Calculated properties

Compound, Space group, Theory, Result
Ca2Cu2Ge3, Cmcm, r2SCAN meta-GGA, EFG tensor eigenvalue Vzz for Cu 1.48 ×10²¹ V/m²; asymmetry parameter of the electric field gradient at Cu 0.96; Cu NQCC (absolute value) 7.88 MHz; Cu NQR frequency ν_NQR (highest line) 4.51 MHz
Cu2AuSn4, R-3m, r2SCAN meta-GGA, EFG tensor eigenvalue Vzz for Cu -1.30 ×10²¹ V/m²; asymmetry parameter of the electric field gradient at Cu 0.00; Cu NQCC (absolute value) 6.93 MHz; Cu NQR frequency ν_NQR (highest line) 3.47 MHz
Ru2Pu2CP2, "C2/m, #12", r2SCAN meta-GGA, EFG tensor eigenvalue Vzz for Ru -1.31 ×10²¹ V/m²; asymmetry parameter of the electric field gradient at Ru 0.38; Ru NQCC (absolute value) 14.6 MHz; Ru NQR frequency ν_NQR (highest line) 4.25 MHz; EFG tensor eigenvalue Vzz for C -2.57 ×10²¹ V/m²; asymmetry parameter of the electric field gradient at C 0.05